First-principles data

formula; symmetry; case; theory; result
orthorhombic K2NaBiSb2; Ibam, no. 72; -; r2SCAN+rVV10; "electric field gradient Vzz at K -0.57 ×10²¹ V/m²; EFG asymmetry parameter η at the K site 0.17; abs(CQ) for K 0.828 MHz; highest zero-field quadrupole resonance frequency of the K nuclei 0.416 MHz; electric field gradient Vzz at Na 0.23 ×10²¹ V/m²; EFG asymmetry parameter η at the Na site 0.93"
Ba3Ag2Te4; C2/m; electrons; HSE06 with spin–orbit coupling; "thermoelectric power at 600 K and a carrier density of 1e+18 cm⁻³ -550 uV/K; thermoelectric power at 600 K and a carrier density of 1e+19 cm⁻³ -353 uV/K; thermoelectric power at 600 K and a carrier density of 1e+20 cm⁻³ -170 uV/K; thermoelectric power at 600 K and a carrier density of 1e+21 cm⁻³ -49 uV/K"
rhombohedral Zr2V3Co; R-3m, no. 166; -; r2SCAN meta-GGA; "⟨V_Bader⟩(Zr) 15.2 Å³; ⟨V_Bader⟩(V) 15.0 Å³; ⟨V_Bader⟩(Co) 19.2 Å³"
monoclinic MnPd8Pt2; C2/m, no. 12; -; r2SCAN meta-GGA; "C11 285 GPa; C12 166 GPa; C13 118 GPa; C22 241 GPa; C23 169 GPa; C33 283 GPa"